beta-indium sulfide(112) surface, terminated by a half-occupied layer of InS₂ over InS₂ and S
functional: r2SCAN
shift of the outer In atoms toward the vacuum, relative to the slab midplane: -0.34 Å

LaAlH6 in R-3m, (01-12) surface, ending in H over 2 H
functional: r2SCAN
shift of the outer H atoms toward the vacuum, relative to the slab midplane: -0.06 Å